| crystal | symmetry | method | calculated E_gap [eV] |
|---|---|---|---|
| rhombohedral Sr7CaCoFe7O24 | R3m, No. 160 | DFT-HSE06 | 0.00 |